crystal  symmetry  theory  remark  result
CaSn(CO3)2  R-3  r²SCAN  -  elastic stiffness C15 -2.7 GPa
YSc2Ni3  P4/mmm  r²SCAN  -  elastic stiffness C11 165 GPa; elastic stiffness C12 74.1 GPa; elastic stiffness C13 77.2 GPa; elastic stiffness C33 170 GPa; elastic stiffness C44 39.4 GPa; elastic stiffness C66 46.7 GPa
NbSe2Cl2  P-1  r²SCAN+rVV10  -  elastic stiffness C24 0.2 GPa; elastic stiffness C25 2.6 GPa; elastic stiffness C26 0.2 GPa; elastic stiffness C34 -2.2 GPa; elastic stiffness C35 -1.2 GPa; elastic stiffness C36 0.6 GPa
Ca3P  P21/m  r²SCAN+rVV10  -  elastic stiffness C46 0.6 GPa
Li3LaAs2  P-3m1  r²SCAN  -  elastic stiffness C11 117 GPa; elastic stiffness C12 21.7 GPa; elastic stiffness C13 21.9 GPa; elastic stiffness C33 119 GPa; elastic stiffness C44 42.8 GPa; elastic stiffness C14 -19.3 GPa
Rb10Se4S  I4/m  r²SCAN+rVV10  -  elastic stiffness C11 26.5 GPa; elastic stiffness C12 12.2 GPa; elastic stiffness C13 11.6 GPa; elastic stiffness C33 27.2 GPa; elastic stiffness C44 6.0 GPa; elastic stiffness C66 6.7 GPa
La2FeRuSi4  Amm2  r²SCAN  -  elastic stiffness C11 201 GPa; elastic stiffness C12 82.4 GPa; elastic stiffness C13 70.1 GPa; elastic stiffness C22 199 GPa; elastic stiffness C23 65.4 GPa; elastic stiffness C33 161 GPa
NdCo2Si2  I4/mmm  r²SCAN  -  elastic stiffness C11 272 GPa; elastic stiffness C12 87.8 GPa; elastic stiffness C13 96.9 GPa; elastic stiffness C33 181 GPa; elastic stiffness C44 123 GPa; elastic stiffness C66 122 GPa
Sr2InNbO6  C2/m  r²SCAN  -  elastic stiffness C46 2.7 GPa
ScPt3Zn2  P-3m1  r²SCAN  elastically unstable  elastic stiffness C11 226 GPa; elastic stiffness C12 171 GPa; elastic stiffness C13 123 GPa; elastic stiffness C33 254 GPa; elastic stiffness C44 -4.9 GPa; elastic stiffness C14 56.6 GPa
TaCrSi4  C2/m  r²SCAN  -  elastic stiffness C44 200 GPa; elastic stiffness C55 183 GPa; elastic stiffness C66 205 GPa; elastic stiffness C15 -7.7 GPa; elastic stiffness C25 -19.8 GPa; elastic stiffness C35 57.8 GPa
Sc3TiNb3N8  R-3m  r²SCAN  -  elastic stiffness C11 495 GPa; elastic stiffness C12 123 GPa; elastic stiffness C13 134 GPa; elastic stiffness C33 439 GPa; elastic stiffness C44 174 GPa; elastic stiffness C14 -23.8 GPa
Co3OF5  P-1  r²SCAN+U  -  elastic stiffness C11 174 GPa; elastic stiffness C12 108 GPa; elastic stiffness C13 93.9 GPa; elastic stiffness C22 193 GPa; elastic stiffness C23 87.1 GPa; elastic stiffness C33 191 GPa
W2Ru5SiB2  P4/mbm  r²SCAN  -  elastic stiffness C11 568 GPa; elastic stiffness C12 231 GPa; elastic stiffness C13 187 GPa; elastic stiffness C33 648 GPa; elastic stiffness C44 204 GPa; elastic stiffness C66 156 GPa
Ru4O3F9  P1  r²SCAN  -  elastic stiffness C24 19.0 GPa; elastic stiffness C25 -1.6 GPa; elastic stiffness C26 -6.0 GPa; elastic stiffness C34 -8.1 GPa; elastic stiffness C35 5.0 GPa; elastic stiffness C36 -1.2 GPa
Sr3Cu2O5  Immm  r²SCAN  -  elastic stiffness C11 171 GPa; elastic stiffness C12 51.2 GPa; elastic stiffness C13 51.8 GPa; elastic stiffness C22 229 GPa; elastic stiffness C23 102 GPa; elastic stiffness C33 236 GPa